formula	symmetry	functional	result
Ag2AuZnGa	P2_1/m	DFT (r2SCAN)	imaginary part of the dielectric constant due to interband transitions at 3 eV 9.3; imaginary part of the dielectric constant due to interband transitions at 5 eV 3.8
Ti4GaAsN2	P-6m2	DFT (r2SCAN)	imaginary part of the dielectric constant due to interband transitions at 0.5 eV 74; imaginary part of the dielectric constant due to interband transitions at 0.75 eV 50; imaginary part of the dielectric constant due to interband transitions at 1 eV 36; imaginary part of the dielectric constant due to interband transitions at 1.25 eV 28; imaginary part of the dielectric constant due to interband transitions at 1.5 eV 25; imaginary part of the dielectric constant due to interband transitions at 2 eV 24
La3Ag2Zn3	Cmcm	DFT (r2SCAN)	imaginary part of the dielectric constant due to interband transitions at 3 eV 6.8; imaginary part of the dielectric constant due to interband transitions at 5 eV 5.0
Ti4RhPd3	P4/mmm	DFT (r2SCAN)	imaginary part of the dielectric constant due to interband transitions at 3 eV 14; imaginary part of the dielectric constant due to interband transitions at 5 eV 11
ZrCo4Ni	F-43m	DFT (r2SCAN)	imaginary part of the dielectric constant due to interband transitions at 0.5 eV 86; imaginary part of the dielectric constant due to interband transitions at 0.75 eV 59; imaginary part of the dielectric constant due to interband transitions at 1 eV 68; imaginary part of the dielectric constant due to interband transitions at 1.25 eV 45; imaginary part of the dielectric constant due to interband transitions at 1.5 eV 32; imaginary part of the dielectric constant due to interband transitions at 2 eV 24
La2Ag4Zn3Al	P-4m2	DFT (r2SCAN)	imaginary part of the dielectric constant due to interband transitions at 0.5 eV 123; imaginary part of the dielectric constant due to interband transitions at 0.75 eV 55; imaginary part of the dielectric constant due to interband transitions at 1 eV 35; imaginary part of the dielectric constant due to interband transitions at 1.25 eV 25; imaginary part of the dielectric constant due to interband transitions at 1.5 eV 19; imaginary part of the dielectric constant due to interband transitions at 2 eV 13
ZrTaIr6	P4/mmm	DFT (r2SCAN)	imaginary part of the dielectric constant due to interband transitions at 0.5 eV 34; imaginary part of the dielectric constant due to interband transitions at 0.75 eV 26; imaginary part of the dielectric constant due to interband transitions at 1 eV 30; imaginary part of the dielectric constant due to interband transitions at 1.25 eV 37; imaginary part of the dielectric constant due to interband transitions at 1.5 eV 24; imaginary part of the dielectric constant due to interband transitions at 2 eV 19
Mo5P4	I4/m	DFT (r2SCAN)	imaginary part of the dielectric constant due to interband transitions at 0.5 eV 31; imaginary part of the dielectric constant due to interband transitions at 0.75 eV 24; imaginary part of the dielectric constant due to interband transitions at 1 eV 22; imaginary part of the dielectric constant due to interband transitions at 1.25 eV 21; imaginary part of the dielectric constant due to interband transitions at 1.5 eV 22; imaginary part of the dielectric constant due to interband transitions at 2 eV 24
Au5SiSb	P4/mmm	DFT (r2SCAN)	imaginary part of the dielectric constant due to interband transitions at 0.5 eV 47; imaginary part of the dielectric constant due to interband transitions at 0.75 eV 39; imaginary part of the dielectric constant due to interband transitions at 1 eV 42; imaginary part of the dielectric constant due to interband transitions at 1.25 eV 43; imaginary part of the dielectric constant due to interband transitions at 1.5 eV 36; imaginary part of the dielectric constant due to interband transitions at 2 eV 32
SrLaZn4	Imm2	DFT (r2SCAN)	imaginary part of the dielectric constant due to interband transitions at 3 eV 6.5; imaginary part of the dielectric constant due to interband transitions at 5 eV 5.8
Ca2RhPt3Ge4	P-4m2	DFT (r2SCAN)	imaginary part of the dielectric constant due to interband transitions at 0.5 eV 52; imaginary part of the dielectric constant due to interband transitions at 0.75 eV 51; imaginary part of the dielectric constant due to interband transitions at 1 eV 41; imaginary part of the dielectric constant due to interband transitions at 1.25 eV 31; imaginary part of the dielectric constant due to interband transitions at 1.5 eV 28; imaginary part of the dielectric constant due to interband transitions at 2 eV 17
Au6Zn7	R-3m	DFT (r2SCAN)	imaginary part of the dielectric constant due to interband transitions at 3 eV 11; imaginary part of the dielectric constant due to interband transitions at 5 eV 4.1
CeAgAsO	P4/nmm	DFT (r2SCAN)	imaginary part of the dielectric constant due to interband transitions at 0.5 eV 19; imaginary part of the dielectric constant due to interband transitions at 0.75 eV 33; imaginary part of the dielectric constant due to interband transitions at 1 eV 38; imaginary part of the dielectric constant due to interband transitions at 1.25 eV 33; imaginary part of the dielectric constant due to interband transitions at 1.5 eV 24; imaginary part of the dielectric constant due to interband transitions at 2 eV 6.8
Ag6Au5Sb	C2/m	DFT (r2SCAN)	imaginary part of the dielectric constant due to interband transitions at 0.5 eV 120; imaginary part of the dielectric constant due to interband transitions at 0.75 eV 74; imaginary part of the dielectric constant due to interband transitions at 1 eV 45; imaginary part of the dielectric constant due to interband transitions at 1.25 eV 28; imaginary part of the dielectric constant due to interband transitions at 1.5 eV 19; imaginary part of the dielectric constant due to interband transitions at 2 eV 9.9
TaNb3Mo	Cm	DFT (r2SCAN)	imaginary part of the dielectric constant due to interband transitions at 0.5 eV 126; imaginary part of the dielectric constant due to interband transitions at 0.75 eV 49; imaginary part of the dielectric constant due to interband transitions at 1 eV 23; imaginary part of the dielectric constant due to interband transitions at 1.25 eV 19; imaginary part of the dielectric constant due to interband transitions at 1.5 eV 20; imaginary part of the dielectric constant due to interband transitions at 2 eV 22
Mg2IrAl	P63/mmc	DFT (r2SCAN)	imaginary part of the dielectric constant due to interband transitions at 3 eV 9.6; imaginary part of the dielectric constant due to interband transitions at 5 eV 7.5